formula  symmetry  system  method  remark  result
PdPtBr₆  R3̄  -  HSE06  doubtful: a missing or small moment may come from starting with too little spin, or none  density of states within about 0.2 eV of the Fermi level 0.613 states/eV per atom
CuPt₄  I4/m  (001) plane strained biaxially by +1.6%, remaining dimensions unchanged  r2SCAN+SOC  -  density of states within about 0.2 eV of the Fermi level 1.092 states/eV per atom; energy relative to the unstrained cell 11.44 meV/atom; mean in-plane stress, positive in tension 7.565 GPa
Pd₂Ni₃In₂  C2/m  [100], [010] shear strain component = +1.5%  HSE06  -  density of states within about 0.2 eV of the Fermi level 0.390 states/eV per atom; energy relative to the unstrained cell 0.584 meV/atom; shear stress 0.890 GPa
Ti2RhZn  Fm-3m  -  LDA  -  density of states within about 0.2 eV of the Fermi level 1.118 states/eV per atom; mean Fermi velocity 2.382 10⁵ m/s
NbNi6Ge  P-6m2  -  LDA  -  density of states within about 0.2 eV of the Fermi level 0.436 states/eV per atom
V₂MnSn₅Si  C2  under biaxial strain of +3.6% in the (001) plane  r2SCAN  -  density of states within about 0.2 eV of the Fermi level 0.616 states/eV per atom; spin polarisation near the Fermi level 10.96 %; largest spin moment on one atom 3.655 μB; energy relative to the unstrained cell 3.998 meV/atom; mean in-plane stress, positive in tension 0.980 GPa
ordered Zr₀.₂₅Ti₀.₇₅  Cmcm  -  LDA  -  density of states within about 0.2 eV of the Fermi level 1.296 states/eV per atom
Ti₃CuB₄  Pmmm  -  HSE06  -  density of states within about 0.2 eV of the Fermi level 0.257 states/eV per atom
WIr4Al3  P4/mmm  on the lattice of WCu4Al3  PBEsol  -  density of states within about 0.2 eV of the Fermi level 0.291 states/eV per atom
ZrAuCu₂  Pmm2  constrained to the ZrAuAg₂ lattice  WC  -  density of states within about 0.2 eV of the Fermi level 0.634 states/eV per atom; mean Fermi velocity 4.418 10⁵ m/s
BiAs3  R-3m  (0001) surface, 7.3 Å film  PBEsol  doubtful  density of states within about 0.2 eV of the Fermi level 0.200 states/eV per atom
Bi  Pnma  initial space group P21/m  r2SCAN  doubtful: the k-mesh, or the interpolation on it, may be too coarse  density of states within about 0.2 eV of the Fermi level 0.426 states/eV per atom; mean Fermi velocity 6.241 10⁵ m/s
Mn₅Fe₂Pt₃  P4/mmm  -  WC  -  density of states within about 0.2 eV of the Fermi level 0.726 states/eV per atom; spin polarisation near the Fermi level 37.76 %; largest spin moment on one atom 3.797 μB
Sr₂CaRuO₆  I4/m  -  rev-vdW-DF2  -  density of states within about 0.2 eV of the Fermi level 0.430 states/eV per atom; spin polarisation near the Fermi level 84.01 %; largest spin moment on one atom 1.262 μB
TiAgZnIn  P4mm  (1 1 0)-oriented surface, 4.2 Å thin film  HSE06  -  density of states within about 0.2 eV of the Fermi level 0.704 states/eV per atom
Y₃Ni₂CuAl₃  P6̄2m  (101̄0)-oriented surface, 12.1 Å thin film  HSE06  -  density of states within about 0.2 eV of the Fermi level 0.589 states/eV per atom